Calculated properties

Calculations on Ti<sub>3</sub>Cd in No. 194 with HSE03 yield a volume of the unit cell (Z = 2) of 142.3 Å³ and a volume per atom of 17.79 Å³.
With PET-OMat-S (machine-learned potential), we obtain for Na<sub>2</sub>H<sub>2</sub>SbCl in No. 6 a volume of the unit cell (6 atoms) of 139.9 Å³.
Calculations on ordered CdSe<sub>0.1</sub>S<sub>0.1</sub>Te<sub>0.8</sub> in No. 6 with PBEsol yield a volume of the unit cell of 645.1 Å³ and a number of atoms in the cell of 20.
Calculations on MnP-type PtGe with r2SCAN yield a volume of the unit cell (8 atoms) of 131.4 Å³ and a volume per atom of 16.42 Å³.
With PBEsol, we obtain for In2Ga2P3Bi in Cmm2 a volume of the unit cell of 404.7 Å³, a number of formula units Z of 2 and a volume per atom of 25.29 Å³.
Calculations on Au<sub>2</sub>SnBi in No. 59 with r2SCAN yield a volume of the unit cell (Z = 2) of 194.6 Å³.
With r2SCAN, we obtain for BaZn<sub>2</sub>F<sub>6</sub> in No. 162 a volume of the unit cell of 139.0 Å³, a number of atoms in the cell of 9 and a volume per atom of 15.44 Å³.
Calculations on FeB-type TiSi with PBEsol yield a volume of the unit cell (8 atoms) of 116.0 Å³.
Calculations on YAlSi in No. 187 with r2SCAN yield a volume of the unit cell (3 atoms) of 60.24 Å³.
Calculations on CuAl<sub>3</sub>SiAs<sub>4</sub>Te in No. 1 with r2SCAN yield a volume of the unit cell (Z = 1) of 229.6 Å³.
Calculations on CaAl<sub>2</sub>C<sub>2</sub> in No. 164 with PBE yield a volume of the unit cell (Z = 1) of 65.65 Å³ and a volume per atom of 13.13 Å³.
Calculations on K<sub>2</sub>CuH<sub>3</sub> in No. 14 with r2SCAN yield a volume of the unit cell of 443.5 Å³ and a number of formula units Z of 4.
With r2SCAN, we obtain for Ga2AlP2As in Cm a volume of the unit cell of 507.4 Å³, a number of atoms in the cell of 24 and a volume per atom of 21.14 Å³.
With r2SCAN, we obtain for Na<sub>3</sub>Mn<sub>2</sub>AsO<sub>6</sub> in No. 12 a volume of the unit cell of 262.9 Å³ and a number of atoms in the cell of 24.
Calculations on SnS in No. 64 with LDA yield a volume of the unit cell (Z = 8) of 377.4 Å³ and a volume per atom of 23.59 Å³.
With r²SCAN+D3(BJ), we obtain for LuS<sub>2</sub> in No. 12 a volume of the unit cell of 255.2 Å³ and a number of atoms in the cell of 12.
Calculations on As2Se3 in R-3m with PET-OMat-S+D3(BJ) (machine-learned potential) yield a volume of the unit cell (hexagonal axes, 15 atoms) of 342.4 Å³.
Calculations on Cs<sub>2</sub>SbOCl<sub>5</sub> in No. 107 with r2SCAN yield a volume of the unit cell (Z = 2) of 548.1 Å³.
With r2SCAN, we obtain for KBe<sub>2</sub>(BO<sub>3</sub>)F<sub>2</sub> in No. 155 a volume of the unit cell (hexagonal axes) of 314.3 Å³ and a number of formula units Z of 3.
With r2SCAN, we obtain for ZrC in No. 186 a volume of the unit cell of 122.7 Å³ and a number of formula units Z of 4.
With r²SCAN+D3(BJ), we obtain for alpha-Bi<sub>2</sub>Se<sub>3</sub> a volume of the unit cell (hexagonal axes) of 435.0 Å³ and a number of formula units Z of 3.
With SCAN, we obtain for α-Mg<sub>3</sub>Sb<sub>2</sub> a volume of the unit cell of 129.6 Å³, a number of formula units Z of 1 and a volume per atom of 25.91 Å³.
With r2SCAN, we obtain for GaAlIn3BAs6 in Cm a volume of the unit cell (Z = 2) of 570.1 Å³ and a volume per atom of 23.76 Å³.
Calculations on Ba<sub>2</sub>SnMnO<sub>6</sub> in No. 225 with HISS (remark: not the ground state) yield a volume of the unit cell of 504.1 Å³, a number of formula units Z of 4 and a volume per atom of 12.60 Å³.